Computed values

[r2SCAN shifted to the HSE06 gap] HfFeH3 (Cmcm, orthorhombic): computed offset of the absorption onset above the band gap = 0.40 eV, E_onset (direct absorption, α = 10/μm) = 1.39 eV, absorption coefficient at 589 nm from direct transitions = 35 per μm, ideal solar cell efficiency for a 0.5 μm thick absorber with direct absorption only = 20.1 %
[r2SCAN+rVV10 shifted to the HSE06 gap] KLaSe4 (P4/nbm, tetragonal): computed offset of the absorption onset above the band gap = 0.81 eV, E_onset (direct absorption, α = 10/μm) = 2.82 eV, absorption coefficient at 589 nm from direct transitions = 0.00 per μm, ideal solar cell efficiency for a 0.5 μm thick absorber with direct absorption only = 9.1 %
[r2SCAN+rVV10 shifted to the HSE06 gap] Rb3TbSc2Se6 (C2/m, monoclinic) (remark: 4f levels left out): computed offset of the absorption onset above the band gap = 0.76 eV, E_onset (direct absorption, α = 10/μm) = 3.27 eV, absorption coefficient at 589 nm from direct transitions = 0.00 per μm, ideal solar cell efficiency for a 0.5 μm thick absorber with direct absorption only = 2.3 %
[r2SCAN shifted to the HSE06 gap] CuAl2Cr3Se8 (R3m): computed offset of the absorption onset above the band gap = 0.29 eV, E_onset (direct absorption, α = 10/μm) = 1.98 eV, absorption coefficient at 589 nm from direct transitions = 13 per μm, ideal solar cell efficiency for a 0.5 μm thick absorber with direct absorption only = 22.2 %
[r2SCAN+rVV10 shifted to the HSE06 gap] Ca4SiI4 (C2/m, monoclinic): computed offset of the absorption onset above the band gap = 0.13 eV, E_onset (direct absorption, α = 10/μm) = 2.14 eV, absorption coefficient at 589 nm from direct transitions = 8.7 per μm, ideal solar cell efficiency for a 0.5 μm thick absorber with direct absorption only = 27.6 %
[r2SCAN+U+rVV10 shifted to the HSE06 gap] FeVCl6 (C2/c, monoclinic): computed offset of the absorption onset above the band gap = 0.07 eV, E_onset (direct absorption, α = 10/μm) = 2.84 eV, absorption coefficient at 589 nm from direct transitions = 0.00 per μm, ideal solar cell efficiency for a 0.5 μm thick absorber with direct absorption only = 10.5 %
[r2SCAN+rVV10 shifted to the HSE06 gap] Rb5AgO2S (P4/mmm, tetragonal): computed offset of the absorption onset above the band gap = 0.55 eV, E_onset (direct absorption, α = 10/μm) = 3.69 eV, absorption coefficient at 589 nm from direct transitions = 0.00 per μm, ideal solar cell efficiency for a 0.5 μm thick absorber with direct absorption only = 3.0 %
[r2SCAN+rVV10 shifted to the HSE06 gap] Sr2ScInTe5 (Cmc21): computed offset of the absorption onset above the band gap = 0.15 eV, E_onset (direct absorption, α = 10/μm) = 2.44 eV, absorption coefficient at 589 nm from direct transitions = 6.9 per μm, ideal solar cell efficiency for a 0.5 μm thick absorber with direct absorption only = 25.7 %
[r2SCAN+U shifted to the HSE06 gap] Ti6O11 (P-1): computed offset of the absorption onset above the band gap = 0.19 eV, E_onset (direct absorption, α = 10/μm) = 1.10 eV, absorption coefficient at 589 nm from direct transitions = 6.9 per μm, ideal solar cell efficiency for a 0.5 μm thick absorber with direct absorption only = 22.3 %
[r2SCAN shifted to the HSE06 gap] Cs4MgCdPb2 (C2/m, monoclinic): computed offset of the absorption onset above the band gap = 0.41 eV, E_onset (direct absorption, α = 10/μm) = 1.32 eV, absorption coefficient at 589 nm from direct transitions = 65 per μm, ideal solar cell efficiency for a 0.5 μm thick absorber with direct absorption only = 12.5 %
[r2SCAN+rVV10 shifted to the HSE06 gap] SbI2Cl (Imm2): computed offset of the absorption onset above the band gap = 0.26 eV, E_onset (direct absorption, α = 10/μm) = 2.64 eV, absorption coefficient at 589 nm from direct transitions = 0.00 per μm, ideal solar cell efficiency for a 0.5 μm thick absorber with direct absorption only = 10.3 %
[r2SCAN+rVV10 shifted to the HSE06 gap] NpS2Cl2 (C2/m): computed offset of the absorption onset above the band gap = 0.03 eV, E_onset (direct absorption, α = 10/μm) = 2.10 eV, absorption coefficient at 589 nm from direct transitions = 10 per μm, ideal solar cell efficiency for a 0.5 μm thick absorber with direct absorption only = 23.0 %
[r2SCAN+rVV10 shifted to the HSE06 gap] NaHg2TcO4 (I-4m2, tetragonal): computed offset of the absorption onset above the band gap = 0.27 eV, E_onset (direct absorption, α = 10/μm) = 3.03 eV, absorption coefficient at 589 nm from direct transitions = 0.086 per μm, ideal solar cell efficiency for a 0.5 μm thick absorber with direct absorption only = 14.8 %
[r2SCAN+rVV10 shifted to the HSE06 gap] Cs2Sr2SbP (P4mm, tetragonal): computed offset of the absorption onset above the band gap = 0.15 eV, E_onset (direct absorption, α = 10/μm) = 2.52 eV, absorption coefficient at 589 nm from direct transitions = 0.67 per μm, ideal solar cell efficiency for a 0.5 μm thick absorber with direct absorption only = 18.3 %
[r2SCAN+rVV10 shifted to the HSE06 gap] Hg2SiTe4 (I-4, tetragonal): computed offset of the absorption onset above the band gap = 0.12 eV, E_onset (direct absorption, α = 10/μm) = 2.13 eV, absorption coefficient at 589 nm from direct transitions = 9.2 per μm, ideal solar cell efficiency for a 0.5 μm thick absorber with direct absorption only = 29.1 %
[r2SCAN+rVV10 shifted to the HSE06 gap] RbCdPuTe3 (Cmcm): computed offset of the absorption onset above the band gap = 0.49 eV, E_onset (direct absorption, α = 10/μm) = 2.41 eV, absorption coefficient at 589 nm from direct transitions = 0.29 per μm, ideal solar cell efficiency for a 0.5 μm thick absorber with direct absorption only = 14.3 %